Within r2SCAN+rVV10, ordered YSb$_{0.8}$As$_{0.2}$ (I4/mmm) is found to have a volume of 28.6 A^3/atom.